Simulation summary

1. CoPt3 in #65: r²SCAN μ_orb of the most magnetic element 0.080 μ_B, Poisson's ratio ν_H in the Hill approximation 0.319, aggregate compressional wave velocity V_P 4.532 km s⁻¹, polycrystalline shear wave velocity 2.336 km s⁻¹, elastic Debye temperature θ_D 319.0 K